crystal; symmetry; experiment; method; CBM effective mass [m₀]
BeCuAgSnTe4; I-4, #82; -; HISS+SOC; 0.24
C14H8I2N4; P21/c; -; r2SCAN+rVV10; 5.40
Ne; Fm-3m, #225; Ne (solid, Fm-3m): electron mass 0.5 m_e (from Wannier series of methyl iodide impurity, impurity absorption spectra); rVV10; 0.77
cubic ZrO2; Fm-3m; -; DFT (r2SCAN); 1.00